Within HSE, Li₃MgZn₂N₃ (Imm2) is found to have a unit-cell volume of 175.9 Å³ and a number of formula units Z of 2.
Within rVV10, MgCuZn₂O₄ (Pmm2) is found to have a unit cell volume of 105.1 Å³ and a number of atoms in the cell of 8.
Within r2SCANh, NaLa₂TaO₆ (R3̄) is found to have a cell volume (hexagonal axes, 30 atoms) of 412.2 Å³ and a volume per atom of 13.74 Å³.
CaBi₂O₆ (P3̄1m) was studied in r²SCAN, where its unit cell volume (Z = 1) equals 132.6 Å³.
ordered Mg₀.₂Cd₀.₂Zn₀.₆O (P2₁/c) was studied in HSE, where its unit cell volume equals 529.2 Å³, its number of atoms in the cell equals 40 and its volume per atom equals 13.23 Å³.
C54 TiSi₂ (Fddd) was studied in GGA-PBE, where its volume of the unit cell equals 340.0 Å³, its number of atoms in the cell equals 24 and its volume per atom equals 14.17 Å³.
ZrTaNb₉ (Cm) was studied in r²SCAN, where its volume of the unit cell equals 404.2 Å³, its number of atoms in the cell equals 22 and its volume per atom equals 18.37 Å³.
Within revPBE, Y₂ZnHg (Fm3̄m) is found to have a volume of the unit cell of 401.7 Å³, a number of formula units Z of 4 and a volume per atom of 25.10 Å³.